Calculated properties

At the r²SCAN level, the (001) surface plane of orthorhombic Ba3Sn5 intermetallic [Cmcm] (a half layer of Ba termination above Sn) shows a work function of 2.57 eV.